crystal & space group & system & functional & remark & result \\
\hline
YRh$_2$P$_2$ & P4/nmm & - & r²SCAN & - & bulk elastic modulus 176 GPa \\
BaCa2Si3O9 & P-1 & Li on Ca's site, site 2i at 0.27 0.22 0.49 & r2SCAN with HSE06 band edges & further charges may be stable & emission bandwidth at room temperature for electron capture by a center of charge 0 0.81 eV \\
K$_2$TiO$_3$ & Cmcm & K-site Tm, under the most favorable growth conditions for the defect & r2SCAN with HSE06 band edges & further charges may be stable & defect formation energy at mid-gap -1.11 eV \\
La3FeGaS7 & P63 & spins ferromagnetic & r²SCAN & - & net magnetic moment μ 0.33 μ_B/atom \\
Pb4SnS2Se3 & R-3m & - & r²SCAN & - & lattice parameter along the a axis 4.289 Å; unit cell dimension c 52.53 Å; calculated density 7.430 g/cm^3; mean NN distance 3.011 Å; shortest interatomic distance d$_{min}$ 2.997 Å \\
MgCd2HgS4 & I-42m & -0.5% biaxial strain in the (001) plane & r²SCAN & - & min. optical phonon freq. at Γ (imag. as negative) 41.28 cm-1; relative permittivity ε$_r$ (electronic contribution, averaged over directions) 5.498; static refractive index n(0) averaged over directions 2.345 \\
Ba$_2$CaTe$_3$ & Fddd & - & r2SCAN+rVV10 & - & energy above the convex hull 32 meV per atom; cohesive energy (E$_{coh}$) 4.38 eV atom⁻¹; calculated density 4.91 g/cm^3; formation enthalpy with spin-orbit coupling -2.013 eV atom⁻¹ \\
ZrTi2InN & P4/mmm & - & r²SCAN & - & DOS at E$_F$ 0.45 per eV per atom \\